Calculated properties

orthorhombic ordered In0.25Ga0.75Sb0.25As0.75 (Amm2, no. 38) / HSE06 / unit cell volume 412.0 Å³ / number of atoms in the cell 16
hexagonal Nb3PtC2 (P63/mmc, no. 194) / PBEsol / volume of the unit cell 157.4 Å³ / number of atoms in the cell 12
CaF2-type nickel disilicide / HSE06 / unit cell volume (12 atoms) 156.1 Å³
trigonal CaZn2O3 (P3m1, no. 156) / SevenNet-0 (machine-learned potential) / volume of the conventional unit cell 169.8 Å³ / number of formula units Z 2 / volume per atom 14.15 Å³